First-principles data

crystal, space group, functional, remark, result
NaV4Fe3O12, R-3, PBE+U, another spin order may be lower, total spin moment 15.0 μB/formula unit
YNb3O6, P63/mcm, r2SCAN meta-GGA, -, net magnetic moment per formula unit 0.00 μB
NiAs2O4, P42/mbc, r²SCAN+U, -, net moment per formula unit 0.00 μB
Heusler Pd2TiAl, Fm-3m, r²SCAN+rVV10, -, total spin moment 0.00 μB/formula unit